First-principles data

LaRh$_{2}$Zn$_{5}$(0 1 0) in Immm, 7.5 Å thick film / PBEsol+DMFT / electronic heat capacity coefficient γ: 8.920 mJ/(mol K²)
CoPtGeSi in Pmc2$_{1}$, +5.4% shear, axes [001] and [100] / PBEsol+DMFT / electronic heat capacity coefficient γ: 2.728 mJ/(mol K²)
hcp nickel (Ni), -1.5% [0001] uniaxial strain / PBEsol+DMFT / electronic heat capacity coefficient γ: 25.65 mJ/(mol K²); vs experiment: unstrained Ni (Fm-3m): Sommerfeld coefficient 7.28 mJ/(mol K²) (low temperature)
Ti$_{2}$GaGe$_{3}$ in Amm2, +2.4% equibiaxial strain in (001), other strain components zero / PBEsol+DMFT / electronic heat capacity coefficient γ: 5.490 mJ/(mol K²)
C15 TaV2 in Fd-3m / PBEsol+DMFT / electronic heat capacity coefficient γ: 17.508 mJ/(mol K²)
CrFe$_{5}$Al$_{4}$ in P4/mmm, +2.25% [001] uniaxial strain, lateral dimensions fixed / PBEsol+DMFT / electronic heat capacity coefficient γ: 49.41 mJ/(mol K²)
ZrMoC2 in P63/mmc / PBEsol+DMFT / electronic heat capacity coefficient γ: 0.340 mJ/(mol K²)
NbCo$_{5}$PtAl in Amm2 / PBEsol+DMFT / electronic heat capacity coefficient γ: 36.344 mJ/(mol K²)